1. LuNi$_2$Cd (space group Fm-3m), spin-orbit: if heavy: Eliashberg theory (on r²SCAN's linear response, with PBEsol's spin-orbit correction) isotropic Eliashberg T$_c$ (r2SCAN, SOC-corrected where applicable) 0.1 K, anisotropic Eliashberg Tc with the r2SCAN functional (incl. SOC correction, if any) 0.2 K, λ$_{ep}$ (r2SCAN, with any SOC correction) 0.39, logarithmic moment ω$_{log}$ of the Eliashberg spectral function at the r2SCAN level, after any spin-orbit correction 9.4 meV, linear specific heat coefficient γ$_{el}$ (r2SCAN, incl. any SOC correction) 8.47 mJ/(mol K²), intrinsic London penetration depth from r²SCAN, with any correction for spin-orbit coupling 40 nm